With DFT-r2SCAN, we obtain for monoclinic In3AlGaP2As3 [No. 6] a cell volume V of 501.5 Å³, a number of formula units Z of 2 and a volume per atom of 25.08 Å³.
Calculations on Ag3PO4 [P-43n] with DFT-r2SCAN yield a cell volume V of 218.1 Å³ and a number of formula units Z of 2.